{"compound": "N4 Sc1 W1 Y1", "space_group": "Pnma", "method": "r2SCAN", "magnetic moment [μB/formula unit]": 0.00}
{"compound": "Bi1 Eu1 O9 W2", "space_group": "Pnma", "method": "PBEsol", "remark": "in its own antiferromagnetic order", "magnetic moment [μB/formula unit]": 0.00}
{"compound": "N10 O2 Ti1 W6", "space_group": "C2/m", "method": "HSE06", "magnetic moment [μB/formula unit]": 0.00}
{"compound": "Cs1 Li2 Sb1", "space_group": "P-3m1", "method": "r2SCAN+rVV10", "magnetic moment [μB/formula unit]": 0.00}
{"compound": "Hf2 Mn1", "space_group": "Fd-3m", "method": "r2SCAN", "magnetic moment [μB/formula unit]": 0.00}
{"compound": "Lu2CI", "space_group": "P63/mmc", "method": "r2SCAN", "magnetic moment [μB/formula unit]": 0.00}
{"compound": "Ba2SnI6", "space_group": "P-3m1", "method": "r2SCAN+rVV10", "magnetic moment [μB/formula unit]": 0.00}
{"compound": "Cr4 Ga1 In1", "space_group": "P4/nmm", "method": "r2SCAN+rVV10", "remark": "doubtful", "magnetic moment [μB/formula unit]": 0.13}
{"compound": "beta-C3N4", "method": "r2SCAN", "magnetic moment [μB/formula unit]": 0.00}
{"compound": "Gd7 Pd3", "space_group": "P6_3mc", "method": "PBE", "magnetic moment [μB/formula unit]": 53.02}
{"compound": "Fe2 P2 Th1", "space_group": "P3_221", "method": "r2SCAN", "magnetic moment [μB/formula unit]": 0.00}
{"compound": "Ag2 Sb1 Y5", "space_group": "I4/mcm", "method": "r2SCAN+rVV10", "magnetic moment [μB/formula unit]": 0.00}
{"compound": "calcite-type InBO3", "method": "r2SCAN+rVV10", "magnetic moment [μB/formula unit]": 0.00}
{"compound": "Ti2CN", "space_group": "R-3m", "method": "r2SCAN+rVV10", "magnetic moment [μB/formula unit]": 0.00}
{"compound": "CaNi4Zn", "space_group": "F-43m", "method": "r2SCAN", "magnetic moment [μB/formula unit]": 1.49}
{"compound": "F2 Fe2 O1 Pb2 S2", "space_group": "I4/mmm", "method": "r2SCAN", "remark": "another spin order may be lower", "magnetic moment [μB/formula unit]": 8.00}
{"compound": "Cs1 Dy1 S2", "space_group": "P6_3/mmc", "method": "MS-B86bl", "remark": "other calculations of this phase find no net moment", "magnetic moment [μB/formula unit]": 5.0}
{"compound": "TmRh3B", "space_group": "Pm-3m", "method": "r2SCAN", "remark": "4f moments left out; the magnetic order is undecided", "magnetic moment [μB/formula unit]": 0.46}
{"compound": "Nb3VTe8", "space_group": "R-3m", "method": "rVV10", "remark": "not the ground state", "magnetic moment [μB/formula unit]": 2.34}
{"compound": "O2 S1 Zn3", "space_group": "Cc", "method": "r2SCAN+rVV10", "magnetic moment [μB/formula unit]": 0.00}
{"compound": "Ag7 Eu2 Rh3", "space_group": "P2/m", "method": "PBE+U", "remark": "another spin order may be lower", "magnetic moment [μB/formula unit]": 13.86}
{"compound": "K1 Mn1 Sb1", "space_group": "P4/nmm", "method": "LDA", "magnetic moment [μB/formula unit]": 0.00}
{"compound": "Cl1 O1 Rb3", "space_group": "Cmcm", "method": "r2SCAN", "magnetic moment [μB/formula unit]": 0.00}
{"compound": "Cu3 O8 Pd2 Pt1 Tl2", "space_group": "Pmm2", "method": "r2SCAN+rVV10", "magnetic moment [μB/formula unit]": 0.00}